Calculated properties

## tetragonal In2Te3 (indium telluride) (I4_1md), V_Te center, site 8b at 0 0.24 0.23, in the growth that favours it most
r2SCAN+rVV10 with HSE06 band edges results
formation energy with Fermi level in mid gap: 1.54 eV

## orthorhombic K2AuP (potassium gold phosphide) (Cmcm), K_i center, in the growth that favours it most
r2SCAN+rVV10 with HSE06 band edges results
formation energy with Fermi level in mid gap: 1.57 eV

## Bi14O16(SeO4)5 (C2), interstitial Li, in equilibrium with the phases into which the crystal would decompose
r2SCAN with HSE06 band edges results
remark: further charges may be stable
formation energy with Fermi level in mid gap: 1.54 eV

## In2TeO6 (P321), Sb on Te's site, site 1a at 0 0 0, in the growth that favours it most
r2SCAN with HSE06 band edges results
remark: further charges may be stable
formation energy with Fermi level in mid gap: 1.49 eV

## tetragonal SrMg3TiN4 (strontium magnesium titanium nitride) (I4_1/a), Mg_Sr center, in the growth that favours it most
r2SCAN with HSE06 band edges results
formation energy with Fermi level in mid gap: 1.71 eV

## orthorhombic Zn2GaO2N (Cmc2_1), N_O center, in equilibrium with the phases into which the crystal would decompose
r2SCAN with HSE06 band edges results
formation energy with Fermi level in mid gap: 2.06 eV

## LiAl(NH2)4 (P21/c), Si on Al's site, in equilibrium with the phases into which the crystal would decompose
r2SCAN+rVV10 with HSE06 band edges results
remark: further charges may be stable
formation energy with Fermi level in mid gap: 0.14 eV

## orthorhombic ScInS3 (scandium indium sulfide) (Cmc2_1), vanadium on the scandium site, in the growth that favours it most
r2SCAN+rVV10 with HSE06 band edges results
formation energy with Fermi level in mid gap: 0.45 eV

## thortveitite-type In2Si2O7, F_O center, site 4i at 0.39 0 0.72, in the growth that favours it most
r2SCAN with HSE06 band edges results
remark: further charges may be stable
formation energy with Fermi level in mid gap: -0.39 eV

## cubic Y3ScO6 (yttrium scandium oxide) (Ia-3), O_i center, in the growth that favours it most
r2SCAN with HSE06 band edges results
formation energy with Fermi level in mid gap: 0.27 eV

## monoclinic InTa(PO4)2(SO4) (Cc), F_O center, site 4a at 0.49 0.4 0.68, in the growth that favours it most
r2SCAN with HSE06 band edges results
remark: further charges may be stable
formation energy with Fermi level in mid gap: 0.11 eV

## GeSeS (P21/c), Ge vacancy, in the growth that favours it most
r2SCAN+rVV10 with HSE06 band edges results
remark: further charges may be stable
formation energy with Fermi level in mid gap: 2.09 eV